Calculated properties

formula  symmetry  method  result
OsAl2  I4/mmm  r²SCAN  cell volume V (6 atoms) 82.80 Å³; volume per atom 13.80 Å³
ZnCu₂Nb  P4/mmm  r²SCAN  cell volume V (4 atoms) 54.44 Å³
Hg₃Se₂Te  P3m1  Stillinger-Weber (force field)  unit cell volume (6 atoms) 179.5 Å³
InIrRuTi  F4̄3m  PET-OMAD-S (machine-learned potential)  volume of the unit cell 243.7 Å³; number of atoms in the cell 16
In₅ReLa  P4/mmm  LDA  unit-cell volume (Z = 1) 162.9 Å³
Au2HgSiSSe3  Cm  GGA-PBEsol  cell volume 376.6 Å³; number of formula units Z 2; volume per atom 23.54 Å³
CuK₂O₂  Immm  r²SCAN  unit cell volume (10 atoms) 152.5 Å³
Sn₂Ni  Fm3̄m  HSE06  unit cell volume 240.7 Å³; number of atoms in the cell 12; volume per atom 20.05 Å³